Computed values

Task: estimate the r2SCAN result for orthorhombic OsIrAlSi₃ (#41).
Answer: unit cell volume (48 atoms) 696.5 Å³

Task: estimate the GFN1-xTB (tight binding) result for trigonal In₆AsP₅ (#157).
Answer: unit cell volume (Z = 1) 322.3 Å³

Q: What does r2SCAN give for ZrIrP (Pnma)?
A: The unit cell volume is 184.4 Å³ and the number of formula units Z is 4.

Q: What does PBE give for orthorhombic Ta₂WB₅ (#63)?
A: The unit cell volume (32 atoms) is 305.0 Å³.

Task: estimate the r2SCAN result for tetragonal HfAuGe₂ (#129).
Answer: unit cell volume 142.6 Å³ and number of atoms in the cell 8

Task: estimate the LDA result for trigonal Ac₂PH₂Br (#164).
Answer: unit cell volume 125.5 Å³ and number of atoms in the cell 6

Q: What does r2SCAN give for orthorhombic Pr₂Ti₃O₉ (#74)?
A: The unit cell volume (56 atoms) is 693.3 Å³.

Task: estimate the PBEsol result for orthorhombic Y₅SbBi₄ (#71).
Answer: unit cell volume (20 atoms) 599.9 Å³ and volume per atom 29.99 Å³